- Cs2LiCoF6 (space group No. 166): GGA-PBEsol conventional cell volume (hexagonal axes, 60 atoms) 931.5 Å³
- Ba3Mg2 (space group No. 164): WC volume of the unit cell 217.1 Å³, number of atoms in the cell 5, volume per atom 43.42 Å³
- ScTc3C (space group No. 221): GGA-PBEsol unit cell volume 68.45 Å³, number of formula units Z 1
- B11 TiAg (space group P4/nmm): EAM (force field) volume of the conventional unit cell (4 atoms) 70.80 Å³
- PrAuPb (space group P63/mmc): PET-OMat-S (machine-learned potential) unit cell volume 161.2 Å³, number of atoms in the cell 6
- delafossite CuInO2: PET-OMAD-S+D3(BJ) (machine-learned potential) cell volume (hexagonal axes, 12 atoms) 160.6 Å³
- ScCo2 (space group Fd-3m): SevenNet-l3i5 (machine-learned potential) cell volume 326.0 Å³, number of atoms in the cell 24, volume per atom 13.58 Å³
- skutterudite Ge3Ir2Se3: r²SCAN volume of the conventional unit cell (hexagonal axes, 96 atoms) 1915 Å³